Calculations on inverse spinel dimagnesium titanate (No. 74) with r2SCAN meta-GGA yield a distance to the convex hull of 26 meV/atom, a cohesive energy per atom of 5.92 eV/atom and a volumetric mass density of 3.56 g/cm3. In the lab, Mg2TiO4 (Fd-3m) shows a density of 3.52 g/cm³ (293 K).

Calculations on Ca2 Hf1 O13 Si3 Y2 (No. 2) with r²SCAN+rVV10 yield a bulk modulus B_0 of 134 GPa.

Calculations on intermetallic HfMnGa5 (No. 123) with r2SCAN meta-GGA yield a N(E_F) including spin-orbit coupling of 0.27 per eV per atom.

With r2SCAN meta-GGA, we obtain for the calcium nickel ruthenium silicide Ca2NiRuSi2 (No. 115) an unscreened Drude plasma frequency ħω_p of 3.53 eV, a smallest principal Drude plasma energy ħω_p of 3.42 eV, a lowest plasmon energy of 15.48 eV, a plasmonic quality factor −ε_1/ε_2 at 633 nm of 0.24, a solar absorptance at zero transmittance of 48 % and a T_lum (film thickness 10 nm) of 35 %.

Calculations on SnV6O12 (R-3) with r²SCAN+U yield a Sn 5s projected DOS at the Fermi level (states/eV per Sn atom) of 0.002, a Sn 5p projected DOS at the Fermi level (states/eV per Sn atom) of 0.009, a V 3d projected DOS at the Fermi level (states/eV per V atom) of 0.58 and an O 2p projected DOS at the Fermi level (states/eV per O atom) of 0.093.

With r2SCAN meta-GGA, we obtain for spinel MgGa2O4 (Fd-3m) (at 300 K) a wavenumber below which vibrational modes carry 50% of the heat current of 64 cm^-1 and a wavenumber below which vibrational modes carry 90% of the heat current of 155 cm^-1.

With HSE06 + spin-orbit coupling, we obtain for electron transport in gallium orthoniobate (GaNbO4) (No. 82) a 600 K Seebeck coefficient when doped to 1e+18 carriers per cubic centimeter of -655 μV/K, a 600 K Seebeck coefficient when doped to 1e+19 carriers per cubic centimeter of -458 μV/K, a 600 K Seebeck coefficient when doped to 1e+20 carriers per cubic centimeter of -272 μV/K and a 600 K Seebeck coefficient when doped to 1e+21 carriers per cubic centimeter of -122 μV/K.

Calculations on Br2 C1 N2 Sr2 (No. 12) with r2SCAN meta-GGA yield a distance to the convex hull of 0.0 meV/atom, a cohesive energy per atom of 4.98 eV/atom and a volumetric mass density of 3.86 g/cm3.

Calculations on a (112) slab of iron cobalt gallium silicide Fe2Co4GaSi (No. 123) with r2SCAN meta-GGA yield a surface energy of 2.37 J m⁻².

Calculations on the rubidium copper chromium chloride RbCuCrCl6 (No. 5) with r²SCAN+U+rVV10 yield a m*_DOS (electrons) of 17 mₑ, a conduction band effective density of states N_c at 300 K of 1.8e+21 cm^-3, a separation between the lowest conduction band and the next one of the same spin of 1.32 eV, a hole density-of-states effective mass of 18 mₑ, a valence band effective density of states N_v at 300 K of 1.9e+21 cm^-3 and a splitting between the top valence band and the next same-spin band of 0.35 eV.

Calculations on S1 Sc1 Se1 (No. 2) with r²SCAN + spin-orbit coupling yield an undoped electrical conductivity over relaxation time at 900 K of 0.0069 ×10¹⁸ per Ω m s.

Calculations on wurtzite CdO (P63mc) with r2SCAN meta-GGA yield a number of electrons in occupied 4d states per Cd atom of 9.9, a cadmium 4d band centre (filled states only, valence band top at zero) of -6.50 eV, a number of electrons in occupied 2p states per O atom of 5.3 and an oxygen 2p band centre (filled states only, valence band top at zero) of -1.97 eV.

With r²SCAN + spin-orbit coupling, we obtain for ordered Cd0.5Zn0.5O (No. 33) (remark: The undoped crystal's own electrons and holes change the coefficient by 10 μV/K or more up to 10¹⁹ per cm³ at 600 K and up to 10²⁰ at 900 K, and the second set's often at heavier doping and lower temperature too. Those values, of which some even have their sign reversed, hang on the gap, and on giving electrons and holes the same relaxation time. r2SCAN usually makes a gap too narrow. HSE06 gives these bands a gap of 1.59 eV) an intrinsic S_aa(300 K) of -666 μV/K, an intrinsic S_aa(600 K) of -321 μV/K, an intrinsic S_aa(900 K) of -212 μV/K, a thermoelectric power of the undoped crystal parallel to the b axis at 300 K of -661 μV/K, a thermoelectric power of the undoped crystal parallel to the b axis at 600 K of -323 μV/K and a thermoelectric power of the undoped crystal parallel to the b axis at 900 K of -216 μV/K.

With Boltzmann equation in PET-MAD, on a structure that the potential relaxed and DFT didn't, we obtain for tritantalum pentanitride (Ta3N5) (No. 63) (temperature: 300, grain: 20) an average lattice thermal conductivity at 300 K from the Boltzmann transport equation with a machine-learned potential of 11.26 W m-1 K-1, a BTE-calculated κ_latt in the direction of easiest heat flow at 300 K (ML interatomic potential) of 15.28 W m-1 K-1, a min. principal κ_L (300 K, BTE, MLIP) of 7.87 W m-1 K-1, a ratio of largest to smallest principal lattice thermal conductivity at 300 K from the phonon Boltzmann equation with a machine-learnt potential of 1.94, a direction-averaged LTC in the isotopically pure limit at 300 K (MLP-based phonon BTE) of 11.27 W m-1 K-1 and an average fractional linewidth Γ/ω at T = 300 K from the phonon BTE with an ML potential of 2.46 %.

With r²SCAN+rVV10, we obtain for the gold zirconium telluride Au2ZrTe3 (No. 12) a hole effective mass along the b axis of 0.24 mₑ, an effective mass of holes at an angle of 26° to [101] of 0.66 mₑ and an effective mass of holes at an angle of 24° to [10−1] of 2.6 mₑ.

With r2SCAN meta-GGA, we obtain for intermetallic ZrIr2Zn (No. 225) a N(E_F) including spin-orbit coupling of 0.08 per eV per atom and an E_coh with spin-orbit coupling of 5.67 eV/atom.